Computed values

We ran r2SCAN+rVV10 on I4/mcm Mo2B(101) on P21 Te2O5(001) and found that its shortest nearest-neighbour distance across the interface is 1.42 Å and its interface dipole (ID) is -1.42 eV.

When Rb2S5 (001)/CuInSe2 (110) is calculated with r2SCAN+rVV10 with HSE06 band edges, the band offset VBM(Rb2S5) − VBM(CuInSe2) is -0.776 eV and the band offset CBM(Rb2S5) − CBM(CuInSe2) is 1.24 eV.

We ran r²SCAN on monoclinic Ca2Ti3O8 (C2/m) and found that its V_zz at the Ca nucleus is -2.73 ×10²¹ V/m², its asymmetry parameter of the electric field gradient at Ca is 0.01, its Ca NQCC (absolute value) is 2.69 MHz and its position of the highest-frequency peak in the calcium NQR spectrum is 0.577 MHz.

When trigonal LiSrAlF6 (P-31c) is calculated with GGA-PBE, the calculated smallest direct band-gap energy E_g,dir is 7.36 eV. As measured, it has an optical gap of 10.4 eV (optical absorption edge).

We ran r2SCAN+rVV10 on a random mixed crystal of Zn0.514Cd0.486Se (F-43m) and found that its heat of mixing is 11.0 meV/atom, its interaction parameter Ω is 0.088 eV per shared site, its crystallographic density D_x is 5.52 g/cm³ and its volume expansion relative to Vegard's rule is -0.3 %.

When the neutral O vacancy in orthorhombic Ba3SnO (Imma) (30-atom cell, from the pure elements) is calculated with BLYP+D3 (remark: doubtful: it includes the strain energy of another functional's geometry), the formation energy is 7.19 eV.

We ran r²SCAN on monoclinic Sc5TiC4 (C2/m) and found that its cell volume per atom is 14.9 Å^3/atom.

When LBO (LiB3O5) is calculated with r²SCAN, the rms vibrational amplitude of lithium along a single axis at T = 0 K is 0.089 Å, the rms vibrational amplitude of boron along a single axis at T = 0 K is 0.052 Å and the rms vibrational amplitude of oxygen along a single axis at T = 0 K is 0.055 Å.

When tetragonal TaW7 (P4/mmm) is calculated with r²SCAN, the CIELAB lightness L* is 79, the CIELAB a* is 2, the CIE 1976 b* coordinate is 2 and the chroma C* is 3.

We ran r2SCAN with HSE06 band edges on F incorporated on the O sublattice in orthorhombic Cd2ZnO3 (Imm2) (site 4d at 0 0.15 0.78, in the growth that favours it most) (remark: further charges may be stable; Its formation energy is below zero at every Fermi level, so either the crystal takes up this defect in bulk, or a competing phase that would limit it isn't listed) and found that its ΔE_f(q = +1) with the Fermi energy at the VBM is -1.71 eV.

When monoclinic Be2ZnCdS4 (Pc) (on the lattice of Be2ZnCdSe4) is calculated with HSE, the lowest zone-center optical phonon frequency (negative if imaginary) is 69.21 cm⁻¹.

We ran r²SCAN on tetragonal BaSc4In5 (P4/mmm) and found that its interband imaginary permittivity ε″ at 3 eV is 12 and its interband imaginary permittivity ε″ at 5 eV is 9.9.

When monoclinic C20H12F4N2 (P21/c) is calculated with r2SCAN+rVV10, the E_hull is 343 meV/atom, the cohesive energy of the solid is 5.31 eV/atom and the crystallographic density D_x is 1.62 g/cm³.

When cubic Co20Al3B6 (Fm-3m) (double counting: fixed, bands: r2scan, kelvin: 600) is calculated with r2SCAN+DMFT at 600 K with a fixed double counting, the magnetic-ion contribution to the states at the poorer edge of the DMFT gap (0 if there is no gap or a wide band sets it) is 0.00 %.

When delafossite EuCuO2 is calculated with r2SCAN+U, the average net Bader charge per Eu atom is 2.05 e, the average net Bader charge per Cu atom is 0.54 e and the average net Bader charge per O atom is -1.29 e.

When Co2Pt3Ni (P4/mmm) is calculated with SevenNet-l3i5 (machine-learned potential), the G_VRH is 90.85 GPa, the VRH-averaged elastic modulus E is 240.4 GPa, the single-crystal elastic constant C11 is 390.8 GPa, the single-crystal elastic constant C12 is 126.8 GPa, the single-crystal elastic constant C13 is 178.1 GPa and the single-crystal elastic constant C33 is 293.5 GPa.

We ran r2SCAN+rVV10 on R-3m Pt3Te4(0001) on I4/mcm Fe2B(101) and found that its interface separation energy is 1.45 J m-2, its shortest nearest-neighbour distance across the interface is 2.52 Å and its V_CPD is 0.53 eV.

When interstitial Na diffusion in monoclinic K3NaPu2O6 (C2/c) (ion charge: 1, path: the easiest that leads in all three directions) is calculated with r2SCAN on a learned potential's paths, the energy barrier for 3D migration is 0.87 eV.

We ran r²SCAN on RbSbF6 (R-3) and found that its first-neighbor distance r(Sb–F) is 1.90 Å and its first-neighbor distance r(Rb–F) is 2.95 Å.

When cubic Rb2NiF6 (Fm-3m) is calculated with r2SCAN+U, the E_hull is 0.0 meV/atom and the crystallographic density D_x is 3.84 g/cm³.

When orthorhombic Ba3Sr4In4 (Immm) is calculated with r²SCAN, the saturation magnetization is 0.008 T and the Fermi-level spin polarization is 30 %.

When Zr2CoCuGe2 (P3m1) is calculated with r²SCAN, the average net Bader charge per Zr atom is 1.55 e, the average net Bader charge per Co atom is -0.74 e, the average net Bader charge per Cu atom is -0.52 e and the average net Bader charge per Ge atom is -0.92 e.

When tetragonal Zr3SiO8 (I-42m) is calculated with r²SCAN, the ε(0) is 21.1.

We ran r2SCAN+U on triclinic Cu3V2F12·12H2O (P-1) and found that its E_hull is 0.0 meV/atom and its crystallographic density D_x is 2.70 g/cm³.